First-principles data

| Formula | Space group | Case | Method | Remark | Calculated band gap [eV] | measured |
|---|---|---|---|---|---|---|
| CsSmCdSe3 | Cmcm | geometry from r2SCAN plus rVV10 nonlocal correlation | HSE06 hybrid DFT | 4f levels left out | 3.0 | band gap 2.45 eV (single crystal, (001) face) |